DFT results

PtKCsH$_{2}$ (R3m, rhombohedral) by r²SCAN+rVV10 -> energy above hull 44 meV/atom, cohesive energy 2.84 eV/atom, density 4.38 g/cm³, formation energy with spin-orbit coupling -0.311 eV/atom
Al$_{3}$Ga$_{5}$ (C2/m, monoclinic) by r2SCAN -> permittivity at 633 nm (ε1) -64, permittivity at 633 nm (ε2) 18
GaZn$_{3}$Ni$_{3}$ (R-3m, rhombohedral) by PBEsol+DMFT -> largest lasting moment of a d shell in the paramagnet 0.045 μB, largest instantaneous moment of a d shell 0.907 μB, mass enhancement of the quasiparticles 1.170
Cu$_{4}$Y$_{3}$Ge$_{4}$ (Immm, orthorhombic), uniaxial strain ∥ [001]: +3% by HSE06 -> volume 18 Å³/atom